Computed values

compound & space group & case & theory & remark & result \\
\hline
Ca5MnPb3 & P63/mcm & - & DFT (r2SCAN) & - & magnitude of m$_{s}$(Mn) with SOC 4.74 μB \\
amorphous La0.7Ta0.3O1.8 on InP & - & - & r2SCAN with hybrid band edges & a learned potential made the glass; this method failed its lab check & conduction band discontinuity ΔE$_{c}$ (positive if higher in the insulator) 2.581 eV; valence band discontinuity ΔE$_{v}$ (positive if higher in the semiconductor) 1.76 eV \\
C$_{24}$H$_{12}$Cl$_{4}$N$_{4}$O$_{2}$S$_{8}$ & P-1, #2 & at 6 GPa & PBEsol+D3(BJ) & - & calculated band gap 0.0 eV \\
Cu2In3Ga9 & Immm & - & DFT (r2SCAN) & - & mean Cu Bader volume 15.0 Å3; mean In Bader volume 22.3 Å3; mean Ga Bader volume 18.1 Å3 \\
Al$_{2}$SrTeO$_{6}$ & C2/c, #15 & - & DFT (r2SCAN) & - & second-order elastic constant C$_{46}$ -5.0 GPa \\
indium aluminum nitride (In$_{3}$AlN$_{4}$) & Cm, #8 & - & GW (G₀W₀@r2SCAN) & - & calculated band gap 1.5 eV \\
amorphous In–Sn–Se (19 at.% In, 11 at.% Sn and 70 at.% Se) & - & - & r2SCAN+rVV10 & a learned potential made the glass & harmonic vibrational heat capacity per unit mass at 500 K 0.273 J/(g K); harmonic vibrational heat capacity per unit mass at 600 K 0.274 J/(g K) \\
Ag6SiO4(SeO4) & I41/amd & - & HSE06+SOC & - & S (undoped, 600 K) -313 uV/K; S (undoped, 900 K) -271 uV/K \\